First-principles data

compound  symmetry  functional  result
Tl₃AsO₄ (thallous arsenate)  Imm2, #44  r2SCAN+rVV10  density 8.29 g/cm³; energy above competing phases 27 meV/atom; cohesive energy 3.86 eV/atom
HfNi3B2  P6222  DFT-r2SCAN  density 10.25 g/cm³; energy above competing phases 101 meV/atom; cohesive energy 5.97 eV/atom; states at Fermi level 0.67 per eV per atom
LuB2C  Pbam  r2SCAN+rVV10  density 8.65 g/cm³; energy above competing phases -18 meV/atom; cohesive energy 6.88 eV/atom; states at Fermi level 0.18 per eV per atom
CrO₆ScTi₂  P1, #1  r2SCAN+U  density 4.46 g/cm³; energy above competing phases 38 meV/atom
Ga₂HLaRu₂  P4/mmm, #123  DFT-r2SCAN  density 8.47 g/cm³; energy above competing phases 29 meV/atom; states at Fermi level 0.57 per eV per atom
Ag₂Fe₂MgS₅  Cm, #8  DFT-r2SCAN  density 3.99 g/cm³; energy above competing phases 53 meV/atom; cohesive energy 3.79 eV/atom
As₄MoRb₂Ru₃  C222, #21  DFT-r2SCAN  density 6.26 g/cm³; cohesive energy 4.13 eV/atom; states at Fermi level 0.66 per eV per atom
LaPt2Al3  P6/mmm  DFT-r2SCAN  density 9.09 g/cm³; energy above competing phases 76 meV/atom; cohesive energy 5.39 eV/atom; states at Fermi level 0.49 per eV per atom
AtCl₄  I4₁/amd, #141  r2SCAN+rVV10  density 3.85 g/cm³; energy above competing phases 35 meV/atom; states at Fermi level 0.07 per eV per atom
Sr2HfTiO6  I4/m  DFT-r2SCAN  density 6.46 g/cm³; energy above competing phases 13 meV/atom; cohesive energy 6.71 eV/atom
B₃Ca₃La₂O₁₂Y  C2, #5  DFT-r2SCAN  density 4.27 g/cm³; cohesive energy 6.68 eV/atom
ErGa₃  Pm3̄m, #221  DFT-r2SCAN  density 8.42 g/cm³; energy above competing phases 14 meV/atom; states at Fermi level 0.40 per eV per atom